Simulation summary

| compound | symmetry | functional | remark | result |
|---|---|---|---|---|
| MoAs2S | C2/m | r²SCAN | - | elastic constant C46 -6.4 GPa |
| Mg2PtO4 | #74 | r²SCAN | - | elastic constant C44 76.6 GPa; elastic constant C55 68.8 GPa; elastic constant C66 45.0 GPa |
| Ni4RuZn5 | Pmmm | r²SCAN | - | elastic constant C44 128 GPa; elastic constant C55 95.3 GPa; elastic constant C66 121 GPa |
| Ca2AlSbO6 | #14 | r²SCAN | - | elastic constant C44 134 GPa; elastic constant C55 118 GPa; elastic constant C66 89.9 GPa; elastic constant C15 6.6 GPa; elastic constant C25 6.5 GPa; elastic constant C35 -10.8 GPa |
| CaY2Te2Se2 | #10 | r2SCAN+rVV10 | - | elastic constant C11 87.3 GPa; elastic constant C12 23.2 GPa; elastic constant C13 26.2 GPa; elastic constant C22 84.0 GPa; elastic constant C23 22.6 GPa; elastic constant C33 61.8 GPa |
| C5H10N2O2 | #14 | r2SCAN+rVV10 | - | elastic constant C46 1.5 GPa |
| beta-strontium imide | - | r²SCAN | - | elastic constant C11 118 GPa; elastic constant C12 37.0 GPa; elastic constant C13 24.3 GPa; elastic constant C22 122 GPa; elastic constant C23 48.4 GPa; elastic constant C33 65.9 GPa |
| Ba2SrBiO6 | P21/c | r²SCAN | - | elastic constant C46 5.1 GPa |
| BaCuScTeSe2 | Cmcm | r2SCAN+rVV10 | elastically unstable | elastic constant C44 -12.7 GPa; elastic constant C55 29.3 GPa; elastic constant C66 41.2 GPa |
| MgCu2In2 | #164 | r²SCAN | - | elastic constant C11 125 GPa; elastic constant C12 53.2 GPa; elastic constant C13 37.4 GPa; elastic constant C33 225 GPa; elastic constant C44 44.7 GPa; elastic constant C14 -2.9 GPa |
| V3Cu | #65 | r²SCAN | - | elastic constant C44 62.9 GPa; elastic constant C55 88.0 GPa; elastic constant C66 37.0 GPa |
| NaBi2Sb3O11 | #201 | r²SCAN | - | elastic constant C11 248 GPa; elastic constant C12 63.0 GPa; elastic constant C44 44.6 GPa |
| C7H7KO6S | #2 | r2SCAN+rVV10 | - | elastic constant C24 -1.3 GPa; elastic constant C25 -1.2 GPa; elastic constant C26 0.9 GPa; elastic constant C34 -3.2 GPa; elastic constant C35 -3.4 GPa; elastic constant C36 3.0 GPa |
| Ba2WS5 | #107 | r2SCAN+rVV10 | - | elastic constant C11 67.2 GPa; elastic constant C12 27.5 GPa; elastic constant C13 28.5 GPa; elastic constant C33 59.8 GPa; elastic constant C44 24.1 GPa; elastic constant C66 24.2 GPa |
| LaYRhZn | F-43m | r²SCAN | - | elastic constant C11 116 GPa; elastic constant C12 59.0 GPa; elastic constant C44 19.7 GPa |
| U2Mo3Si4 | #14 | r²SCAN | - | elastic constant C11 257 GPa; elastic constant C12 127 GPa; elastic constant C13 99.8 GPa; elastic constant C22 271 GPa; elastic constant C23 89.8 GPa; elastic constant C33 310 GPa |
| RbCr(SO4)2 | #147 | r2SCAN+U | - | elastic constant C15 -2.0 GPa |
| ScTiNi2Sn2 | #160 | r²SCAN | - | elastic constant C11 192 GPa; elastic constant C12 78.6 GPa; elastic constant C13 84.4 GPa; elastic constant C33 183 GPa; elastic constant C44 63.3 GPa; elastic constant C14 8.7 GPa |
| MgTa3B8 | #191 | r²SCAN | - | elastic constant C11 611 GPa; elastic constant C12 79.1 GPa; elastic constant C13 120 GPa; elastic constant C33 414 GPa; elastic constant C44 168 GPa |
| KBiCu2F8 | I422 | r²SCAN | - | elastic constant C11 83.9 GPa; elastic constant C12 40.1 GPa; elastic constant C13 54.3 GPa; elastic constant C33 133 GPa; elastic constant C44 15.6 GPa; elastic constant C66 30.6 GPa |
| cesium superoxide | #12 | r²SCAN | - | elastic constant C44 11.1 GPa; elastic constant C55 16.6 GPa; elastic constant C66 6.8 GPa; elastic constant C15 9.7 GPa; elastic constant C25 -7.6 GPa; elastic constant C35 -3.3 GPa |
| La7IrPt4 | #8 | r²SCAN | - | elastic constant C46 2.5 GPa |
| aluminum sulfide | #36 | r2SCAN+rVV10 | - | elastic constant C11 143 GPa; elastic constant C12 18.9 GPa; elastic constant C13 38.0 GPa; elastic constant C22 42.4 GPa; elastic constant C23 8.7 GPa; elastic constant C33 179 GPa |
| Cu2MgMn3O8 | P4332 | r2SCAN+U | - | elastic constant C11 236 GPa; elastic constant C12 134 GPa; elastic constant C44 80.9 GPa |